Simulation summary

Calculations on a hydrogen interstitial defect (H$_{i}$) in alpha-aluminium arsenate (under the most favorable growth conditions for the defect) with r²SCAN with HSE06 band edges yield a defect formation enthalpy with the Fermi energy at midgap of 0.99 eV. With r²SCAN+rVV10 with HSE06 band edges, we obtain for an antimony-for-tin substitution (Sb$_{Sn}$) in ordered Mg$_{0.5}$Hg$_{0.5}$SnP$_2$ in I$\bar{4}$ (defect at 2d (0, 0.5, 0.75), synthesis conditions under which it forms most readily) a defect formation enthalpy with the Fermi energy at midgap of 0.94 eV. With r²SCAN with HSE06 band edges, we obtain for a bromine-for-tellurium substitution (Br$_{Te}$) in marcasite-type osmium ditelluride (under the most favorable growth conditions for the defect) a defect formation enthalpy with the Fermi energy at midgap of 2.16 eV. With r²SCAN+rVV10 with HSE06 band edges, we obtain for a strontium vacancy defect (Vac$_{Sr}$) in AlSr$_3$P$_3$ in Cmce (8f site at (0, 0.17, 0.15), most favorable growth conditions for the defect) a defect formation enthalpy with the Fermi energy at midgap of 2.27 eV. With r²SCAN with HSE06 band edges, we obtain for a lanthanum vacancy defect (Vac$_{La}$) in AgLaOTe in P4/nmm (under the most favorable growth conditions for the defect) a defect formation enthalpy with the Fermi energy at midgap of -0.51 eV. Calculations on the titanium self-interstitial (Ti$_{i}$) in TiSi$_2$O$_6$ in C2/c (under the most favorable growth conditions for the defect) with r²SCAN with HSE06 band edges (remark: further charges may be stable) yield a defect formation enthalpy with the Fermi energy at midgap of -1.85 eV. With r²SCAN+rVV10 with HSE06 band edges, we obtain for a cadmium vacancy defect (Vac$_{Cd}$) in Sn$_2$CdBeAs$_4$ in I$\bar{4}$ (under the most favorable growth conditions for the defect) (remark: further charges may be stable) a defect formation enthalpy with the Fermi energy at midgap of 1.62 eV. Calculations on rubidium on the dysprosium site (Rb$_{Dy}$) in DyRbO$_2$ in R$\bar{3}$m (under the most favorable growth conditions for the defect) with r²SCAN with HSE06 band edges (remark: further charges may be stable) yield a defect formation enthalpy with the Fermi energy at midgap of 0.50 eV.